With LAK, we obtain for c-zirconium(IV) nitride a volume of the conventional unit cell (Z = 4) of 322.0 Å³. Calculations on HgZnS2 (R3m) with PBEsol yield a cell volume (hexagonal axes, 12 atoms) of 266.5 Å³ and a volume per atom of 22.21 Å³. Calculations on La2PAs (Fd-3m) with PBEsol yield a cell volume V (64 atoms) of 1765 Å³ and a volume per atom of 27.58 Å³. With HSE06+D3(BJ), we obtain for HfMo3S6Te2 (P3m1) a unit cell volume of 228.7 Å³ and a number of atoms in the cell of 12. Calculations on FePt3B4 (Pm) with PBEsol yield a volume of the unit cell (8 atoms) of 79.18 Å³. With r²SCAN, we obtain for boron arsenate (C222_1) a volume of the conventional unit cell of 265.7 Å³ and a number of formula units Z of 4. Calculations on BaPtNiAs2 (I-4m2) with HSEsol+SOC yield a cell volume V (Z = 2) of 206.0 Å³. With HSE06, we obtain for Ba3OSe2 (P-3m1) a cell volume V of 183.2 Å³ and a number of atoms in the cell of 6.